DFT results

formula & space group & method & result \\
\hline
monoclinic Rb2CaCeO4 & P2/m & r2SCAN meta-GGA & volume 17.7 Å³/atom \\
rhombohedral ScInTeSe & R3m & r2SCAN+rVV10 & field gradient Vzz (Sc) 0.007 ×10²¹ V/m²; field gradient's asymmetry (Sc) 0.00; quadrupole coupling size (Sc) 0.038 MHz; highest NQR line (Sc) 0.008 MHz; field gradient Vzz (In) -3.34 ×10²¹ V/m²; field gradient's asymmetry (In) 0.00 \\
monoclinic Y3Cu2Ge4 & C2/m & r2SCAN meta-GGA & wavelength (dip in reflectance) 400 nm; reflectance (dip in reflectance) 42 % \\
K2NiFe(CN)6 & Fm-3m & r2SCAN meta-GGA & energy of formation -0.13 eV/atom \\